DFT results

Compound & Symmetry & Functional & Result \\
\hline
AgCuFe2O4 & P-6m2 & r²SCAN+U and HSE06 & single-crystal elastic constant C11 222 GPa; single-crystal elastic constant C12 82.4 GPa; single-crystal elastic constant C13 105 GPa; single-crystal elastic constant C33 433 GPa; single-crystal elastic constant C44 15.5 GPa \\
Ca3GaAlGe2 & Imm2 & r2SCAN & single-crystal elastic constant C44 28.3 GPa; single-crystal elastic constant C55 40.9 GPa; single-crystal elastic constant C66 38.3 GPa \\
Ag5In4 & P-1 & r2SCAN & single-crystal elastic constant C11 91.6 GPa; single-crystal elastic constant C12 64.1 GPa; single-crystal elastic constant C13 59.9 GPa; single-crystal elastic constant C22 111 GPa; single-crystal elastic constant C23 65.6 GPa; single-crystal elastic constant C33 71.4 GPa \\
SrLaGa4 & Immm & r2SCAN & single-crystal elastic constant C11 149 GPa; single-crystal elastic constant C12 33.7 GPa; single-crystal elastic constant C13 22.9 GPa; single-crystal elastic constant C22 136 GPa; single-crystal elastic constant C23 27.3 GPa; single-crystal elastic constant C33 97.8 GPa \\
Au3NbTe2Se2 & Cmm2 & r²SCAN+rVV10 and r²SCAN & single-crystal elastic constant C44 16.1 GPa; single-crystal elastic constant C55 12.3 GPa; single-crystal elastic constant C66 23.0 GPa \\
YMn3Al9 & C2/m & r2SCAN & single-crystal elastic constant C44 86.2 GPa; single-crystal elastic constant C55 69.2 GPa; single-crystal elastic constant C66 67.5 GPa; single-crystal elastic constant C15 4.2 GPa; single-crystal elastic constant C25 -5.4 GPa; single-crystal elastic constant C35 -4.6 GPa \\
Cu4Zn & I4/m & r2SCAN & single-crystal elastic constant C11 207 GPa; single-crystal elastic constant C12 114 GPa; single-crystal elastic constant C13 135 GPa; single-crystal elastic constant C33 185 GPa; single-crystal elastic constant C44 83.6 GPa; single-crystal elastic constant C66 63.8 GPa \\
RbO3 & P21/c & r2SCAN & single-crystal elastic constant C44 11.8 GPa; single-crystal elastic constant C55 8.5 GPa; single-crystal elastic constant C66 8.5 GPa; single-crystal elastic constant C15 3.0 GPa; single-crystal elastic constant C25 1.9 GPa; single-crystal elastic constant C35 1.4 GPa \\
CuAlSiSe4 & I-4 & r2SCAN & single-crystal elastic constant C11 69.1 GPa; single-crystal elastic constant C12 23.0 GPa; single-crystal elastic constant C13 40.3 GPa; single-crystal elastic constant C33 72.1 GPa; single-crystal elastic constant C44 40.6 GPa; single-crystal elastic constant C66 29.7 GPa \\
C4H6N2O7SSr & P-1 & r²SCAN+rVV10 & single-crystal elastic constant C44 6.3 GPa; single-crystal elastic constant C55 8.8 GPa; single-crystal elastic constant C66 6.5 GPa; single-crystal elastic constant C14 -2.6 GPa; single-crystal elastic constant C15 -1.7 GPa; single-crystal elastic constant C16 3.1 GPa \\
Sr7Ca5 & Cmmm & r2SCAN & single-crystal elastic constant C44 15.3 GPa; single-crystal elastic constant C55 14.5 GPa; single-crystal elastic constant C66 16.2 GPa \\
C11H16ClNO2 & P-1 & r²SCAN+rVV10 & single-crystal elastic constant C45 0.0 GPa; single-crystal elastic constant C46 1.0 GPa; single-crystal elastic constant C56 -0.7 GPa \\
SrCa2Ag2 & P4/mbm & r2SCAN & single-crystal elastic constant C11 44.2 GPa; single-crystal elastic constant C12 22.7 GPa; single-crystal elastic constant C13 25.3 GPa; single-crystal elastic constant C33 36.6 GPa; single-crystal elastic constant C44 15.4 GPa; single-crystal elastic constant C66 9.1 GPa \\
EuIr2B2 & Fddd & r2SCAN & single-crystal elastic constant C44 69.2 GPa; single-crystal elastic constant C55 99.1 GPa; single-crystal elastic constant C66 85.9 GPa \\
Rb2MnCrS4 & Fddd & r²SCAN+rVV10 & single-crystal elastic constant C44 6.8 GPa; single-crystal elastic constant C55 6.4 GPa; single-crystal elastic constant C66 14.9 GPa \\
Pt2B & P21/c & r2SCAN & single-crystal elastic constant C11 445 GPa; single-crystal elastic constant C12 148 GPa; single-crystal elastic constant C13 141 GPa; single-crystal elastic constant C22 390 GPa; single-crystal elastic constant C23 155 GPa; single-crystal elastic constant C33 489 GPa \\
C14H14O2S & Pc & r²SCAN+rVV10 & single-crystal elastic constant C44 7.6 GPa; single-crystal elastic constant C55 7.0 GPa; single-crystal elastic constant C66 4.8 GPa; single-crystal elastic constant C15 0.4 GPa; single-crystal elastic constant C25 0.6 GPa; single-crystal elastic constant C35 -2.5 GPa \\
Nd3BeCrS7 & P63 & r²SCAN and HSE06 & single-crystal elastic constant C11 108 GPa; single-crystal elastic constant C12 30.5 GPa; single-crystal elastic constant C13 43.7 GPa; single-crystal elastic constant C33 103 GPa; single-crystal elastic constant C44 40.7 GPa \\
Hf2ZrNi2Rh2As4 & Pm & r2SCAN & single-crystal elastic constant C46 2.7 GPa \\
Rb3Ni2PaO6 & C2/m & r²SCAN+U & single-crystal elastic constant C46 6.2 GPa \\
MnCO3 & P2/c & r²SCAN+U & single-crystal elastic constant C46 17.3 GPa \\
La2IrAu & R-3m & r2SCAN & single-crystal elastic constant C11 103 GPa; single-crystal elastic constant C12 48.0 GPa; single-crystal elastic constant C13 51.2 GPa; single-crystal elastic constant C33 82.9 GPa; single-crystal elastic constant C44 33.2 GPa; single-crystal elastic constant C14 11.3 GPa \\
GeI2 & P63mc & r²SCAN+rVV10 and r²SCAN & single-crystal elastic constant C11 43.7 GPa; single-crystal elastic constant C12 12.6 GPa; single-crystal elastic constant C13 8.4 GPa; single-crystal elastic constant C33 24.0 GPa; single-crystal elastic constant C44 6.4 GPa \\
LaRuAl11 & C2/m & r2SCAN & single-crystal elastic constant C11 185 GPa; single-crystal elastic constant C12 59.4 GPa; single-crystal elastic constant C13 62.0 GPa; single-crystal elastic constant C22 199 GPa; single-crystal elastic constant C23 67.3 GPa; single-crystal elastic constant C33 126 GPa \\
BaPdScS3 & Cmcm & r2SCAN & single-crystal elastic constant C12 54.6 GPa; single-crystal elastic constant C22 94.4 GPa; single-crystal elastic constant C23 41.4 GPa; single-crystal elastic constant C33 115 GPa \\
Sn3Sb4 & R-3m & r²SCAN+rVV10 & single-crystal elastic constant C11 86.6 GPa; single-crystal elastic constant C12 17.7 GPa; single-crystal elastic constant C13 35.4 GPa; single-crystal elastic constant C33 56.6 GPa; single-crystal elastic constant C44 39.3 GPa; single-crystal elastic constant C14 -18.6 GPa \\
Ni3(SeO3)3·H2O & P-1 & r²SCAN+U & single-crystal elastic constant C24 -8.0 GPa; single-crystal elastic constant C25 -0.8 GPa; single-crystal elastic constant C26 -2.3 GPa; single-crystal elastic constant C34 -10.0 GPa; single-crystal elastic constant C35 -5.1 GPa; single-crystal elastic constant C36 -2.1 GPa \\
Y2S3 & P21/m & r2SCAN & single-crystal elastic constant C46 2.5 GPa \\
ZnV3O8 & Iba2 & r²SCAN+U & single-crystal elastic constant C11 205 GPa; single-crystal elastic constant C12 103 GPa; single-crystal elastic constant C13 83.4 GPa; single-crystal elastic constant C22 194 GPa; single-crystal elastic constant C23 88.5 GPa; single-crystal elastic constant C33 157 GPa \\
TaW3Mo4 & Pmmm & r2SCAN & single-crystal elastic constant C11 504 GPa; single-crystal elastic constant C12 169 GPa; single-crystal elastic constant C13 171 GPa; single-crystal elastic constant C22 455 GPa; single-crystal elastic constant C23 224 GPa; single-crystal elastic constant C33 451 GPa \\
PtC10N2H8Cl4 & P-1 & r²SCAN+rVV10 & single-crystal elastic constant C45 -1.1 GPa; single-crystal elastic constant C46 -2.6 GPa; single-crystal elastic constant C56 2.6 GPa \\
LaPd7As2 & I4/mmm & r2SCAN & single-crystal elastic constant C11 178 GPa; single-crystal elastic constant C12 119 GPa; single-crystal elastic constant C13 103 GPa; single-crystal elastic constant C33 192 GPa; single-crystal elastic constant C44 36.4 GPa; single-crystal elastic constant C66 26.0 GPa \\